Compound & Space group & Method & Net moment with spins free to turn [μB per formula unit] \\
\hline
TiVTe$_{2}$ & P6$_{3}$/mmc & r2SCAN+rVV10, by a search for non-collinear orders & 0.00 \\